Computed values

compound, space group, theory, result
HfCdGa2, C2/m, r2SCAN, unit cell volume 143.1 Å³; number of atoms in the cell 8
Ba1 H6 Mg2, P4/mmm, r2SCAN, unit cell volume 124.3 Å³; number of atoms in the cell 9; volume per atom 13.81 Å³
B1 Li1 S2, I-42d, r²SCANh, unit cell volume (Z = 4) 234.4 Å³; volume per atom 14.65 Å³
H8 Lu1 Ti3, Pm-3m, r2SCAN, unit cell volume 94.32 Å³; number of atoms in the cell 12; volume per atom 7.860 Å³
Ce2PaO6, P-3m1, r2SCAN, unit cell volume (Z = 1) 123.3 Å³; volume per atom 13.70 Å³
B20 RuGe, -, RPBE, unit cell volume 119.1 Å³; number of atoms in the cell 8
rhombohedral LaGaO3, R-3c, PBEsol, "unit cell volume (hexagonal axes, 30 atoms) 351.1 Å³; volume per atom 11.70 Å³"
Al1 Fe2 Ga1 Ir4, P4/mmm, HSE06, unit cell volume 109.2 Å³; number of formula units Z 1; volume per atom 13.65 Å³